NaInO2 (space group R-3m)
functional: HSE06+D3
calculated bandgap: 3.80 eV
lab value: band gap 3.9 eV (powder)

trigonal CaNbVO6 (space group No. 163)
functional: r²SCAN
calculated bandgap: 2.45 eV

rhombohedral AlCr2VS6 (space group No. 146)
functional: HSE
calculated bandgap: 1.52 eV

tetragonal SrSm2Al2O7 (space group No. 139)
functional: HSE
remark: 4f levels left out
calculated bandgap: 5.06 eV

tetragonal IrNi2InB (space group No. 123)
functional: r²SCAN
calculated bandgap: 0.00 eV

tetragonal FrW2O6 (space group No. 141)
functional: r2SCAN+U
calculated bandgap: 0.00 eV

orthorhombic Ca2Ga3 (space group No. 71)
functional: HSE
calculated bandgap: 0.00 eV

monoclinic Cs2Tm2HfTe6 (space group No. 12)
functional: HSE
remark: 4f levels left out
calculated bandgap: 1.43 eV

monoclinic Y2OS2 (space group No. 14)
functional: GW (G0W0@r2SCAN)
calculated bandgap: 4.10 eV

tetragonal Pb2GeTe2F2 (space group No. 115)
functional: PBEsol+SOC
calculated bandgap: 0.00 eV

RbBe2PuCl8 (space group R-3)
functional: r2SCAN+U
calculated bandgap: 1.93 eV

orthorhombic CaNi2Al3 (space group No. 63)
functional: r²SCAN
calculated bandgap: 0.00 eV